DFT results

[r2SCAN] NiCuAl2 (P4/mmm): unit cell volume = 49.12 Å³, number of formula units Z = 1
[PBE] U2Au2Bi (#139): unit cell volume (Z = 2) = 247.0 Å³
[PBE+U] Gd2Au2Ga6Si3 (#107): unit cell volume = 507.5 Å³, number of formula units Z = 2, volume per atom = 19.52 Å³
[r2SCAN+D3(BJ)-ATM] double perovskite CaHe2ZrF6: unit cell volume (40 atoms) = 619.0 Å³, volume per atom = 15.48 Å³
[r2SCAN+rVV10] LaZr4Se8 (R-3m): unit cell volume (hexagonal axes, Z = 3) = 1040 Å³
[MACE-MPA-0 (machine-learned potential)] CaGeAs2 (I-42d): unit cell volume = 419.6 Å³, number of formula units Z = 4
[r2SCAN] Ho2CoGe2 (#12): unit cell volume (20 atoms) = 386.8 Å³, volume per atom = 19.34 Å³
[SevenNet-0 (machine-learned potential)] Zr3Fe (#63): unit cell volume = 320.8 Å³, number of formula units Z = 4
[rev-vdW-DF2] AlBNP (P3m1): unit cell volume = 97.99 Å³, number of atoms in the cell = 8, volume per atom = 12.25 Å³
[PBEsol] CaTi2In4 (#139): unit cell volume = 300.7 Å³, number of atoms in the cell = 14
[r2SCAN+rVV10] PbSb2O6-type SrSb2O6: unit cell volume (9 atoms) = 129.1 Å³
[HSE06+D3(BJ)] ZrTiS6 (Pm): unit cell volume = 148.7 Å³, number of formula units Z = 1